Ga2SeS (R3m, no. 160); SevenNet-l3i5+D3(BJ) (machine-learned potential); conventional cell volume (hexagonal axes) 551.6 Å³; number of formula units Z 6; volume per atom 22.98 Å³
BaMn2Si2O7 (C2/c); r2SCAN+U; volume of the unit cell (96 atoms) 1330 Å³
Al2Pt (Cmc21, no. 36); LDA; cell volume V (Z = 4) 184.2 Å³
Pr2O3 (P-3m1, no. 164); MACE-MPA-0 (machine-learned potential); cell volume (5 atoms) 80.26 Å³
YSeS (P1); GGA-PBEsol; volume of the conventional unit cell 143.3 Å³; number of atoms in the cell 6; volume per atom 23.88 Å³
Ti5Ni3 (P4/mmm); r²SCAN; volume of the conventional unit cell (Z = 1) 114.1 Å³; volume per atom 14.26 Å³
HfZrSi2O8 (I-4m2, no. 119); GGA-PBE; unit cell volume 265.8 Å³; number of atoms in the cell 24
Ti2FeNiPbSb (R3m, no. 160); GGA-PBEsol; volume of the conventional unit cell (hexagonal axes, 18 atoms) 311.0 Å³; volume per atom 17.28 Å³